DFT results

ensemble Monte Carlo (on r2SCAN's valleys corrected by HSE06) run on HgCd₃In₂As₂S₄ in P1, no. 1, bands: hse06, direction: fastest, kelvin: 300, field: 100, length: 50 finished: maximum drift velocity of electrons = 2.20 10⁷ cm/s, field at which electrons reach 90% of their maximum velocity = 18 kV/cm, field at the electrons' peak velocity = 24 kV/cm, fall of the electrons' velocity between the field of its maximum and twice that field = 32 %, drift velocity of electrons at 100 kV/cm = 0.91 10⁷ cm/s, mean energy of electrons at 100 kV/cm = 1.216 eV